First-principles data

sodium molybdenum oxide NaMo2O4 (C2/m, #12) | r2SCAN+rVV10 | conventional cell volume (28 atoms): 325.1 Å³
titanium oxide TiO2 (C2221, #20) | rigid-ion Morse (force field) | conventional cell volume: 558.6 Å³ | number of atoms in the cell: 24
RbBa2O6At (R-3, #148) | r2SCAN+D3(BJ)-ATM | conventional cell volume (hexagonal axes, 30 atoms): 545.9 Å³
tungsten gallium carbide W2GaC (P63/mmc, #194) | HSE12 | conventional cell volume: 104.9 Å³ | number of atoms in the cell: 8 | volume per atom: 13.12 Å³
nickel iron palladium oxide NiFe2PdO6 (R3, #146) | r2SCAN+U | conventional cell volume (hexagonal axes, 30 atoms): 307.5 Å³
vanadium niobium oxide VNbO4 (Cmmm, #65) | PET-OMat-S (machine-learned potential) | conventional cell volume (Z = 2): 139.5 Å³
Sm16AsS15 (P4/mmm) | r²SCAN | conventional cell volume (32 atoms): 734.1 Å³ | volume per atom: 22.94 Å³
TmIn3 (Pm-3m) | HSEsol | conventional cell volume: 93.16 Å³ | number of formula units Z: 1
zinc aluminum titanium oxide ZnAl2TiO6 (R3, #146) | r2SCAN+D3(BJ) | conventional cell volume (hexagonal axes): 276.3 Å³ | number of formula units Z: 3
molybdenum zirconium carbide MoZr2C3 (P3m1, #156) | OFR2 | conventional cell volume: 89.79 Å³ | number of atoms in the cell: 6
calcium molybdenum oxide CaMo2O4 (Fd-3m, #227) | r2SCAN+U+rVV10 | conventional cell volume: 757.1 Å³ | number of atoms in the cell: 56 | volume per atom: 13.52 Å³
potassium bromide KBr (Pm-3m, #221) | LDA | conventional cell volume (Z = 1): 56.34 Å³
Cu11Mg2BeInSn5Te20 (I-4, #82) | r²SCAN | conventional cell volume (80 atoms): 2326 Å³
magnesium zinc oxide MgZn4O5 (R3m, #160) | LDA | conventional cell volume (hexagonal axes): 346.6 Å³ | number of formula units Z: 3
TaNbW6 (P4/mmm) | r²SCAN | conventional cell volume (8 atoms): 130.5 Å³ | volume per atom: 16.31 Å³
Mg (I4/mmm, #139) | PBEsol | conventional cell volume: 44.77 Å³ | number of atoms in the cell: 2 | volume per atom: 22.39 Å³